First-principles data

LiHf₄Zn₂Al₁₇ (#65) was studied in r2SCAN, where its net magnetization equals 0.00 μ_B/atom.
Within r2SCAN, Zr₂FeSi₂ (#12) is found to have a net magnetization of 0.00 μ_B/atom.
YMgO (#64) was studied in r2SCAN, where its net magnetization equals 0.00 μ_B/atom.
FeRh₄Pt (#123) was studied in r2SCAN, where its net magnetization equals 0.00 μ_B/atom.
Cd₄Te₃S (#215) was studied in r²SCAN+rVV10, where its net magnetization equals 0.00 μ_B/atom.
Within r²SCAN+rVV10, MgGe2Se5 (Cc) is found to have a net magnetization of 0.00 μ_B/atom.
Al2VO4 (Imma) was studied in r2SCAN, where its net magnetization equals 0.00 μ_B/atom.
Ba₇Mg (#225) was studied in r2SCAN, where its net magnetization equals 0.00 μ_B/atom.
Li5MnPt6 (Immm) was studied in HSE12 (remark: not the ground state), where its net magnetization equals 0.40 μ_B/atom.
Within r2SCAN, CsPtWO₆ (#74) is found to have a net magnetization of 0.05 μ_B/atom.
Within r²SCAN+rVV10, Al3Se4 (P-3m1) is found to have a net magnetization of 0.00 μ_B/atom.
SnGe₇Te₈ (#160) was studied in r²SCAN+rVV10, where its net magnetization equals 0.00 μ_B/atom.
Within r²SCAN+SOC, NaMgCuF₆ (#149) is found to have a net magnetization of 0.22 μ_B/atom.
Within LDA, FePt₅ (#123) is found to have a net magnetization of 0.52 μ_B/atom.
UPt₂Si₂ (#139) was studied in HSE12, where its net magnetization equals 0.12 μ_B/atom.
Within rVV10, Cu₂RhBr₆ (#148) is found to have a net magnetization of 0.11 μ_B/atom.
Within r2SCAN, Sr₂MnUS₅ (#36) is found to have a net magnetization of 0.00 μ_B/atom.
Ca₆Rh₂Pd (#71) was studied in r2SCAN, where its net magnetization equals 0.03 μ_B/atom.
Within r2SCAN, Cu2AsS4 (I-42m) is found to have a net magnetization of 0.09 μ_B/atom.
Within r2SCAN, ScSnO₂ (#166) is found to have a net magnetization of 0.00 μ_B/atom.
The (110) facet of Mg₂Sc₂Co (#139) (8.8-Å-thick slab) was studied in PBEsol, where its net magnetization equals 0.00 μ_B/atom.
Within HSE06, NaTaN₂ (#8) is found to have a net magnetization of 0.00 μ_B/atom.
Ba₂ZnSi₂O₇ (#113) was studied in r²SCAN+U, where its net magnetization equals 0.00 μ_B/atom.
SnReMoS₆ (#156) was studied in rev-vdW-DF2, where its net magnetization equals 0.08 μ_B/atom.